| formula | symmetry | theory | result |
|---|---|---|---|
| MnCr₂SnO₆ | R3 | r2SCAN+rVV10 | volume of the unit cell (hexagonal axes) 317.1 Å³; number of atoms in the cell 30 |
| WSeTe | Pnma | rev-vdW-DF2 | volume of the unit cell (Z = 4) 280.6 Å³ |
| KLaTi₂O₆ | Amm2 | MACE-MPA-0 (machine-learned potential) | volume of the unit cell (20 atoms) 244.1 Å³ |
| NbPtZn | P6̄m2 | HISS | volume of the unit cell 45.56 Å³; number of atoms in the cell 3; volume per atom 15.19 Å³ |
| CaLa₂InS | P4/mmm | PBEsol | volume of the unit cell (5 atoms) 155.8 Å³ |
| ordered Ge₀.₅Si₂.₅N₄ | Pm | PBE | volume of the unit cell 153.5 Å³; number of atoms in the cell 14; volume per atom 10.96 Å³ |
| ilmenite-type MnGeO3 | R-3 | PBEsol | volume of the unit cell (hexagonal axes, 30 atoms) 311.2 Å³; volume per atom 10.37 Å³ |
| SrYZn₂Ga₂ | P3̄m1 | r2SCAN | volume of the unit cell 134.2 Å³; number of formula units Z 1 |